Computed values

At the DFT-r2SCAN level, Li2Sn2Se3 (P-1) shows a volume of the conventional unit cell (14 atoms) of 384.2 Å³.

At the PBEsol+D3(BJ) level, monoclinic Na₂CO₃ shows a volume of the conventional unit cell of 262.8 Å³ and a number of formula units Z of 4.

At the DFT-r2SCAN level, CaLaGa (Cmcm) shows a volume of the conventional unit cell of 395.8 Å³ and a number of formula units Z of 4.

At the DFT-r2SCAN level, Ni3Cu4Au2 (C2/m) shows a volume of the conventional unit cell (18 atoms) of 224.3 Å³.

At the DFT-r2SCAN level, Hg₅S₄Se (Imm2) shows a volume of the conventional unit cell of 536.6 Å³ and a number of atoms in the cell of 20.

According to DFT-PBEsol, YHf₄Ni₅ (P4/mmm) has a volume of the conventional unit cell (10 atoms) of 160.5 Å³.

At the DFT-PBEsol level, wurtzite CdTe (P6₃mc) shows a volume of the conventional unit cell of 136.7 Å³ and a number of atoms in the cell of 4.

At the DFT-r2SCAN level, L12 Pt₃In shows a volume of the conventional unit cell (4 atoms) of 64.67 Å³ and a volume per atom of 16.17 Å³.

At the SevenNet-0 (machine-learned potential) level, HfV₂N₃ (P3̄m1) shows a volume of the conventional unit cell (6 atoms) of 57.39 Å³.

At the DFT-PBEsol level, In₂SeBr₄ (I4/mmm) shows a volume of the conventional unit cell (14 atoms) of 457.6 Å³.

At the MACE-MPA-0+D3(BJ) (machine-learned potential) level, Kr (P6₃/mmc) shows a volume of the conventional unit cell (2 atoms) of 100.7 Å³ and a volume per atom of 50.37 Å³.

At the HSE12 level, LaRh₂NiB (P4/mmm) shows a volume of the conventional unit cell of 73.07 Å³ and a number of atoms in the cell of 5.

At the DFT-PBE level, PdCo₃Ni₃AgIn₄ (Pm) shows a volume of the conventional unit cell of 204.8 Å³ and a number of atoms in the cell of 12.

According to DFT-r2SCAN, KC2N2I (C2/m) has a volume of the conventional unit cell of 302.1 Å³ and a number of formula units Z of 2.

According to SevenNet-0 (machine-learned potential), Na₂BiOF₅ (I4mm) has a volume of the conventional unit cell of 327.9 Å³ and a number of atoms in the cell of 18.

At the DFT-PBE level, Hf₂Ir₂SnTe (I4̄2d) shows a volume of the conventional unit cell (24 atoms) of 512.9 Å³.

At the MACE-MPA-0 (machine-learned potential) level, BaPtPdAl₂ (Cmme) shows a volume of the conventional unit cell of 432.3 Å³ and a number of atoms in the cell of 20.

At the HISS level, LaBi₂As (C2/m) shows a volume of the conventional unit cell of 225.0 Å³ and a number of atoms in the cell of 8.

According to DFT-r2SCAN, MgV₂Rh₅Pd₄ (Pmm2) has a volume of the conventional unit cell of 169.0 Å³ and a number of atoms in the cell of 12.

At the DFT-r2SCAN level, In₂Al₃P₄As (R3m) shows a volume of the conventional unit cell (hexagonal axes) of 690.4 Å³, a number of formula units Z of 3 and a volume per atom of 23.01 Å³.

According to DFT-r2SCAN, Ga₁₁Ti₂V₁₁O₄₈ (P1) has a volume of the conventional unit cell of 703.4 Å³ and a number of atoms in the cell of 72.

According to DFT-r2SCAN, Pd6Zn2B (I4/m) has a volume of the conventional unit cell of 252.0 Å³ and a number of atoms in the cell of 18.

According to PET-OMat-S (machine-learned potential), Ag4WO4 (I4/mmm) has a volume of the conventional unit cell of 264.8 Å³ and a number of atoms in the cell of 18.

At the PET-OMat-S (machine-learned potential) level, Fe₃Pt₂Pd (P4/mmm) shows a volume of the conventional unit cell (6 atoms) of 78.38 Å³ and a volume per atom of 13.06 Å³.